DFT results

r²SCAN gives triclinic NbTaV5 (P-1, no. 2) (pressure: 20 GPa) a longest distance from V to its first shell of neighbours of 3.171 Å and a change in volume of -8.679 %.